First-principles data

We ran r²SCAN on Sn4Pd3MgSr2 [P-4m2] and found that its electric field gradient (EFG) Vzz at strontium nuclei is 2.83 ×10²¹ V/m², its (Vxx − Vyy)/Vzz at the Sr site is 0.14, its magnitude of the Sr quadrupole coupling constant is 20.9 MHz, its highest-frequency Sr NQR line is 3.47 MHz, its electric field gradient (EFG) Vzz at magnesium nuclei is -0.30 ×10²¹ V/m² and its (Vxx − Vyy)/Vzz at the Mg site is 0.00.
When SnGeO3 [R3] is calculated with LDA (remark: doubtful: it includes the strain energy of another functional's geometry), the energy of mixing ΔE_mix (reference states: Sn2O3 and Ge2O3, both in space group R-3) is 15.44 meV/atom.
We ran r2SCAN+rVV10 on ZnKSb [P63/mmc] and found that its mh* (ab plane) is 0.23 m_0 and its hole effective mass along [001] is 3.7 m_0.
We ran PBEsol on ZrSe [Cmcm] and found that its volume is 19.3 Å³ per atom.
When Ba2Sc2Ge2O [I4/mmm] is calculated with r2SCAN+rVV10, the Ba-5d N(EF) per eV per Ba atom is 0.009, the Sc-3d N(EF) per eV per Sc atom is 0.011, the Ge-4s N(EF) per eV per Ge atom is 0.00, the Ge-4p N(EF) per eV per Ge atom is 0.017 and the O-2p N(EF) per eV per O atom is 0.002.
We ran r²SCAN on CuRh2MgB [P4/mmm] and found that its interband imaginary permittivity ε″ at 3 eV is 16 and its interband imaginary permittivity ε″ at 5 eV is 5.1.
When Ba3Lu4O9 [R3] (temperature: 300) is calculated with Boltzmann equation in PET-MAD, on a structure that the potential relaxed and DFT didn't, the average lattice thermal conductivity at 300 K from the Boltzmann transport equation with a machine-learned potential is 1.67 W/mK, the directionally averaged lattice thermal conductivity κL of the isotopically pure crystal at 300 K from the phonon BTE with an ML potential is 1.68 W/mK, the phonon ⟨Γ/ω⟩ at 300 K (MLIP, BTE) is 5.93 %, the ratio of coherences' conductivity κC to total lattice thermal conductivity at 300 K (Boltzmann equation, machine-learned force field) is 28.70 %, the MLIP-BTE ratio of four-phonon to total scattering for heat-conducting modes at T = 300 K is 7.3 % and the cutoff MFP giving half of the total lattice thermal conductivity at 300 K by the BTE with a machine-learned force field is 10.6 nm.
When SrSiO3 [P212121] is calculated with r²SCAN, the electric field gradient (EFG) Vzz at strontium nuclei is 6.16 ×10²¹ V/m², the (Vxx − Vyy)/Vzz at the Sr site is 0.28, the magnitude of the Sr quadrupole coupling constant is 45.4 MHz, the highest-frequency Sr NQR line is 7.52 MHz, the electric field gradient (EFG) Vzz at silicon nuclei is -4.62 ×10²¹ V/m² and the (Vxx − Vyy)/Vzz at the Si site is 0.82.
When Ga2PtIrCa [P4/nmm] is calculated with r²SCAN, the interband imaginary permittivity ε″ at 0.5 eV is 67, the interband imaginary permittivity ε″ at 0.75 eV is 73, the interband imaginary permittivity ε″ at 1 eV is 54, the interband imaginary permittivity ε″ at 1.25 eV is 33, the interband imaginary permittivity ε″ at 1.5 eV is 23 and the interband imaginary permittivity ε″ at 2 eV is 19.
When a neutral C vacancy in β-Nb2C [P-31m] (site 1a at 0 0 0, C-rich) is calculated with r²SCAN, the E_form is 2.71 eV.
When BiAgBaSe3 [P21/m] is calculated with MACE-MPA-0+D3(BJ) (machine-learned potential), the G_VRH is 18.67 GPa, the Young's modulus (Voigt–Reuss–Hill average) is 48.34 GPa, the Poisson's ratio from the Hill-averaged bulk and shear moduli is 0.295, the longitudinal sound velocity vl (polycrystalline) is 3.084 km/s, the S-wave velocity of the polycrystalline material is 1.663 km/s and the Debye characteristic temperature from elastic data is 181.3 K.
When CuGdRaS3 [Cmcm] is calculated with r²SCAN, the me* (DOS) is 0.64 m_0, the Nc at 300 K is 1.3e+19 per cm³, the splitting between the lowest CB and the next like-spin CB is 0.50 eV, the hole mass is 1.2 m_0, the DOS effective mass m*_DOS (holes) is 1.3 m_0 and the 300 K effective density of valence-band states NV is 3.7e+19 per cm³.
When In2TeSe [P-6m2] is calculated with r2SCAN with spin–orbit coupling (remark: The undoped crystal's own electrons and holes change the coefficient by 10 μV/K or more up to 10¹⁸ per cm³ at 600 K and up to 10¹⁹ at 900 K, and the second set's often at heavier doping and lower temperature too. Those values, of which some even have their sign reversed, hang on the gap, and on giving electrons and holes the same relaxation time. r2SCAN usually makes a gap too narrow. HSE06 gives these bands a gap of 0.59 eV), the σ/τ at zero doping and T = 300 K is 0.0014 ×10¹⁸ per Ω m s, the σ/τ at zero doping and T = 600 K is 0.093 ×10¹⁸ per Ω m s and the σ/τ at zero doping and T = 900 K is 0.45 ×10¹⁸ per Ω m s.
When Zr7Al2MgN11 [Cm] is calculated with r²SCAN, the formation energy per atom is -1.71 eV atom⁻¹.
We ran r²SCAN on the (10-10) facet of Mn2NiO6 [P-31m] (terminated by MnO2 over NiO2) and found that its Mn surface-atom displacement along the outward normal, referenced to the slab center is -0.14 Å.
When Cs2KSb2Cl9 [P-3m1] is calculated with r2SCAN+rVV10, the formation energy per atom is -1.67 eV atom⁻¹.
We ran r²SCAN on olivine Mn2GeS4 and found that its me* (DOS) is 2.5 m_0, its Nc at 300 K is 9.8e+19 per cm³, its splitting between the lowest CB and the next like-spin CB is 0.10 eV, its hole mass is 1.1 m_0, its DOS effective mass m*_DOS (holes) is 1.9 m_0 and its 300 K effective density of valence-band states NV is 6.7e+19 per cm³.
We ran Eliashberg theory (on r2SCAN's linear response, with PBEsol's spin-orbit correction) on SnLiK [I4/mmm] and found that its Sommerfeld constant from r2SCAN with any spin-orbit coupling correction included is 1.85 mJ/(mol K²), its anisotropic Eliashberg Tc (r2SCAN, with any spin-orbit correction) is 0.0 K, its EPC constant λ is 0.16, its Tc (iso. Eliashberg, r2SCAN, incl. any SOC correction) is 0.0 K, its λ⟨ω²⟩ (r2SCAN, with any SOC correction) is 52 meV² and its r2SCAN logarithmically averaged phonon energy ħω_log, with the spin-orbit coupling correction if any is 11.4 meV.
We ran r2SCAN+U and HSE06 on MoZnF6 [R-3] and found that its static dielectric constant κ is 6.9.
When NiBi2 [C2/m] is calculated with r²SCAN, the superconducting gap parameter Δ is 0.11 meV, the London magnetic penetration depth is 59 nm, the SC coherence length (ξ) is 720 nm, the renormalized Sommerfeld coefficient γ0(1 + λep) is 5.0 mJ/(K² mol of formula units), the N(EF) for both spins is 0.46 per eV per atom and the unscreened plasma frequency is 4.2 eV.
When CdLi2GeS2Te2 [Fmm2] is calculated with PBEsol, the incompressibility is 33 GPa.
When ZnPd3 [P63/mmc] is calculated with r²SCAN, the 4d-projected electron count per Pd site in the occupied bands is 9.4, the normalized first moment of the occupied Pd 4d projected density of states about EF is -2.59 eV, the 3d-projected electron count per Zn site in the occupied bands is 10 and the normalized first moment of the occupied Zn 3d projected density of states about EF is -7.03 eV.
When Ni2TbB2C [I4/mmm] is calculated with r²SCAN (remark: metallic, and in good metals electrons carry most of the heat), the bulk-to-shear modulus ratio is 2.42, the longitudinal elastic wave velocity (vl) is 6.17 km/s, the transverse elastic wave velocity vt is 3.19 km/s, the Debye-averaged speed of sound is 3.57 km/s, the θD is 481 K and the minimum lattice thermal conductivity is 1.4 W/mK.
When Cs2KTbCl6 [Fm-3m] is calculated with r2SCAN+rVV10, the incompressibility is 21 GPa.
When CdInVCl6 [C2] is calculated with r2SCAN+U+rVV10, the me* (DOS) is 1.5 m_0, the Nc at 300 K is 4.6e+19 per cm³, the splitting between the lowest CB and the next like-spin CB is 1.44 eV, the energy of the opposite-spin conduction band minimum above the CBM is 1.35 eV, the hole mass is 1.1 m_0 and the DOS effective mass m*_DOS (holes) is 0.90 m_0.
When Ga4CoY [Cmcm] is calculated with r²SCAN, the g(EF) is 0.32 per eV per atom.
We ran r²SCAN on the (110) facet of NiCrGdSmSi4 [Pmmn] and found that its surface energy is 1.57 J/m^2.
We ran r²SCAN on V11Gd12O36 [P-1] and found that its crystallographic density Dx is 7.35 g/cm³, its signed distance to the hull of all other phases (positive above) is 16 meV/atom and its energy of cohesion is 6.68 eV atom⁻¹.
When cubic LaTe(100) on top of hexagonal InGaO3(10-12) is calculated with r2SCAN+rVV10, the shortest distance across the interface is 2.22 Å and the dipole-induced potential shift at the interface is -2.64 eV.
We ran r2SCAN+U on PtCuBa3O6 [C2/c] and found that its maximum integrated spin magnetization within an atomic sphere is 0.65 μ_B.
We ran r²SCAN on Ga4Ni3MgLa2 [P-4m2] and found that its interband imaginary permittivity ε″ at 3 eV is 11 and its interband imaginary permittivity ε″ at 5 eV is 7.4.
We ran HSE06 with spin–orbit coupling on holes in CaTiB2O6 [R-3] and found that its absolute Seebeck coefficient S(T = 600 K) at doping level N = 1e+18 cm⁻³ is 792 uV/K, its absolute Seebeck coefficient S(T = 600 K) at doping level N = 1e+19 cm⁻³ is 594 uV/K, its absolute Seebeck coefficient S(T = 600 K) at doping level N = 1e+20 cm⁻³ is 396 uV/K and its absolute Seebeck coefficient S(T = 600 K) at doping level N = 1e+21 cm⁻³ is 204 uV/K.